First-principles data

* CaGeS2 (Pmc21, orthorhombic): r2SCAN mh* along b 0.35 mₑ, hole effective mass along the a axis 0.64 mₑ, c-axis hole mass mh,c 0.92 mₑ
* UGaLiCl6 (P-31c, trigonal): r²SCAN+U hole eff. mass (ab plane) 1.4 mₑ, c-axis hole mass mh,c 4.6 mₑ
* CoMgKH6 (P312, trigonal): r2SCAN hole eff. mass (ab plane) 31 mₑ
* InNbF6 (R-3m): r2SCAN hole eff. mass (ab plane) 1.9 mₑ, c-axis hole mass mh,c 3.3 mₑ
* Ba6PdS5 (C2/m): r²SCAN+rVV10 hole mass 7° off [10−1] 0.95 mₑ, mh* along b 5.3 mₑ, hole mass 7° off [101] 5.8 mₑ
* BiSrO3 (R-3, rhombohedral): r2SCAN hole eff. mass (ab plane) 0.93 mₑ, c-axis hole mass mh,c 1.1 mₑ
* GdTiSbO6 (P312): r2SCAN hole eff. mass (ab plane) 8.1 mₑ, c-axis hole mass mh,c 1.9 mₑ
* Sc2Te3 (R-3c, rhombohedral): r²SCAN+rVV10 hole eff. mass (ab plane) 0.35 mₑ, c-axis hole mass mh,c 0.12 mₑ
* C7H5ClN2O3 (P21/c, monoclinic): r²SCAN+rVV10 mh* (9° from a) 6.9 mₑ, mh* along b 11 mₑ, effective hole mass along a direction tilted 9° from the normal to the a–b plane 29 mₑ
* Na2Mg2NiH6 (Pnma): r2SCAN mh* along b 0.44 mₑ, c-axis hole mass mh,c 23 mₑ
* C12H24N3O12Tb (R3, rhombohedral): r²SCAN+rVV10 hole eff. mass (ab plane) 30 mₑ, c-axis hole mass mh,c 10 mₑ
* CaTa2O(P4O13)(P2O7) (C2/m): r2SCAN mh* along b 1.7 mₑ, effective hole mass along a direction tilted 15° from the normal to the b–c plane 49 mₑ
* TbRbSeS (R3m, rhombohedral): r²SCAN+rVV10 hole eff. mass (ab plane) 0.57 mₑ, c-axis hole mass mh,c 4.1 mₑ
* TlBSe3 (Cc, monoclinic): r2SCAN mh* (4° from a) 0.78 mₑ, mh* along b 1.1 mₑ, effective hole mass along a direction tilted 4° from the normal to the a–b plane 3.1 mₑ
* Tm2DyN3 (P-3m1, trigonal): r2SCAN hole eff. mass (ab plane) 0.47 mₑ, c-axis hole mass mh,c 0.49 mₑ
* Cu2Ba2Se2S (C2/m, monoclinic): r²SCAN+rVV10 mh* along b 0.48 mₑ, mh* (12° from c) 1.7 mₑ, effective hole mass along a direction tilted 12° from the normal to the b–c plane 9.6 mₑ
* NaY(SeO3)2 (Pna21): r2SCAN c-axis hole mass mh,c 2.5 mₑ, mh* along b 4.7 mₑ, hole effective mass along the a axis 8.7 mₑ
* CdCaBaBr6 (P-31c, trigonal): r²SCAN+rVV10 hole eff. mass (ab plane) 12 mₑ, c-axis hole mass mh,c 4.4 mₑ
* SnCuTbS3 (P21/m, monoclinic): r2SCAN mh* (8° from c) 0.68 mₑ, effective hole mass along a direction tilted 8° from the normal to the b–c plane 1.0 mₑ, mh* along b 2.7 mₑ
* TeSe (P1, triclinic): r²SCAN+rVV10 effective hole mass along a direction tilted 31° from the normal to the a–b plane 0.18 mₑ, hole effective mass at 33° from the normal to the ac plane 0.37 mₑ, mh* (32° from a) 0.48 mₑ
* Ag3In(AsO4)2 (C2/m): r2SCAN effective hole mass along a direction tilted 13° from the normal to the a–b plane 2.6 mₑ, mh* along b 5.2 mₑ, mh* (13° from a) 11 mₑ
* monoclinic ReTlO4: r2SCAN effective hole mass along a direction tilted 30° from the normal to the a–b plane 2.5 mₑ, hole mass 12° off [10−1] 3.1 mₑ, mh* along b 4.0 mₑ
* TcRb2Cl2F4 (C2/m, monoclinic): r2SCAN mh* along b 7.8 mₑ
* C24H36F3NO2 (P1, triclinic): r²SCAN+rVV10 mh* (4° from a) 25 mₑ
* Ca5PoSe4 (I4/m): r²SCAN+rVV10 hole eff. mass (ab plane) 0.66 mₑ, c-axis hole mass mh,c 0.94 mₑ
* Cs2Te5 (Cmcm, orthorhombic): r²SCAN+rVV10 hole effective mass along the a axis 0.27 mₑ, c-axis hole mass mh,c 0.62 mₑ, mh* along b 0.95 mₑ
* GaBa2HP4O14 (P-1, triclinic): r2SCAN effective hole mass along a direction tilted 14° from the normal to the b–c plane 2.9 mₑ, hole mass 9° off [1−11] 5.3 mₑ, hole mass 7° off [011] 18 mₑ
* Cd2Cs2Te2Se (C2/m, monoclinic): r²SCAN+rVV10 mh* along b 0.43 mₑ, effective hole mass along a direction tilted 15° from the normal to the a–b plane 2.0 mₑ, mh* (15° from a) 12 mₑ
* Ba3F8 (Cm, monoclinic): r2SCAN hole effective mass along the a axis 8.3 mₑ, mh* along b 9.8 mₑ, out-of-plane hole effective mass (⊥ ab) 26 mₑ
* TaNbP3O12 (R3c, rhombohedral): r2SCAN hole eff. mass (ab plane) 5.6 mₑ, c-axis hole mass mh,c 3.3 mₑ
* Ta2Al2Sr4Li2ON8 (P21/c, monoclinic): r2SCAN mh* along b 1.7 mₑ, out-of-plane hole effective mass (⊥ ab) 2.1 mₑ, hole effective mass along the a axis 5.2 mₑ
* CaNa3B5O10 (P-1, triclinic): r2SCAN hole mass 5° off [11−1] 10 mₑ, hole mass 11° off [101] 11 mₑ, hole mass 20° off [1−10] 40 mₑ